compound & space group & case & theory & charge-state transition level (2+/0) referenced to the VBM [eV] & charge-state transition level (2+/0) under the CBM [eV] \\
\hline
AgCuAl2Te4 & I-42m & Al on Cu's site & r2SCAN+rVV10 with HSE06 band edges & 1.05 & 0.44 \\